| Compound | Space group | System | Theory | Remark | Result |
|---|---|---|---|---|---|
| monoclinic CoAs₂ (cobalt diarsenide) | P2₁/c | V_Co, at the chemical potential limit most favorable to the defect | r2SCAN with HSE06 band edges | further charges may be stable | midgap formation energy 2.86 eV |
| triclinic Cu₂HgO₄ | P1̄ | - | r2SCAN | - | minimum site-exchange energy of two unlike atoms 1.52 eV |
| La12Cr5C15 | P-62m | - | r2SCAN | - | calculated energy gap 0.00 eV |
| rhombohedral HgCd₃Cl₈ | R3̄m | Mn_Cd | r2SCAN+rVV10 with HSE06 band edges | - | ε(0/−2) − Ev 3.58 eV; Ec − ε(0/−2) 0.20 eV |
| ScZr2ZnN | P4/mmm | - | r2SCAN | - | CIELAB lightness 76; CIE a* 0.00; CIE b* -6; C* (CIELAB color) 6 |
| monoclinic ScCr₃W₂ | Cm | - | r2SCAN | - | crystallographic density Dx 11.02 g/cm^3; average distance from each atom to its closest neighbor 2.564 Å; lattice parameter along the a axis 9.724 Å; cell length b 3.034 Å; cell parameter along the c axis 6.132 Å; interaxial angle β in the conventional cell 108.7 ° |
| CaZn2Al2 | I4/mmm | (100) surface, 6.1 Å film | HSE06 | - | electron work function 3.77 eV |
| triclinic Mg₂MnSbO₆ | P1 | - | r2SCAN+U | - | electron effective mass along [001] 1.8 mₑ; me* at 28° from b 41 mₑ |
| FrSnSe2S | P-1 | - | r2SCAN+rVV10 | - | 5s orbital population per Sn atom (occupied states) 1.2; band center ε_5s − E_VBM of occupied Sn states -7.74 eV; 5p orbital population per Sn atom (occupied states) 2.0; 4p orbital population per Se atom (occupied states) 4.5; band center ε_4p − E_VBM of occupied Se states -1.90 eV; 3p orbital population per S atom (occupied states) 4.8 |
| trigonal ZnS (zinc(II) sulfide) | P3m1 | holes in the valence band | HSE06 + spin-orbit coupling | - | Seebeck coefficient S at T = 900 K and doping concentration 1e+21 cm⁻³ 148 μV/K |
| tetragonal Ti₃WCu₂ | P4/mmm | - | r2SCAN | - | shortest Ti–Cu distance 2.68 Å; shortest Ti–W distance 2.69 Å |
| KCrHfS4 | Pm | - | r2SCAN | - | shortest Cr–S distance 2.45 Å; shortest Hf–S distance 2.52 Å; shortest K–S distance 3.16 Å |